First-principles data

formula  space group  theory  volume of the conventional unit cell (Z = 2) [Å³]
Sr2GeO2S2  C2/m, monoclinic  r2SCAN meta-GGA  258.9